- Ba3O2S (space group P-3m1): DFT (r2SCAN) closest Ba–O contact distance 2.82 Å, closest Ba–S contact distance 3.11 Å
- Ruddlesden-Popper Ba2ZrO4: DFT (r2SCAN) (remark: or more) electron effective mass in the heaviest direction 50 m_e
- KPt6AgB2 (space group P6/mmm): DFT (r2SCAN) V/N 15.1 Å³/atom
- Zn2CdHg2Se2Te3 (space group P1), P1 order with 54% unlike pairs: DFT (PBEsol) E_rel (reference: Cm ordering, 54% unlike pairs) 0.504 meV per atom
- ZnAlNOF6 (space group P3): BSE on r2SCAN nitrogen K-edge XANES linear dichroic signal 25.75 Mb, Bethe-Salpeter exciton binding energy Eb of the first N 1s absorption peak 8.5 eV
- FeRh4Al3 (space group P4/mmm): DFT (r2SCAN) average atomic basin volume of iron from Bader analysis 9.9 Å^3, average atomic basin volume of rhodium from Bader analysis 20.1 Å^3, average atomic basin volume of aluminum from Bader analysis 5.2 Å^3
- MnAl2I2Cl6 (space group C2/m): r2SCAN+U+rVV10 energy above the convex hull 71 meV per atom, theoretical density 2.77 g/cc, ΔHf (incl. SOC) -1.444 eV/atom
- Bi(SeO3)Cl (space group P212121): DFT (r2SCAN) Vzz(Cl) -7.59 ×10²¹ V/m², Cl quadrupolar asymmetry parameter ηQ 0.90, size of the Cl NMR quadrupolar coupling CQ 15.0 MHz, highest pure quadrupole resonance frequency of chlorine 8.44 MHz